First-principles data

| crystal | symmetry | theory | result |
|---|---|---|---|
| Ag1 Ba8 F8 Li3 Na4 Te8 | P-42m | r²SCAN+rVV10 | unit-cell volume (32 atoms) 822.7 Å³ |
| strontium titanium fluoride (SrTiF6) | R-3m | DFT (PBEsol) | unit cell volume (hexagonal axes) 308.5 Å³; number of formula units Z 3 |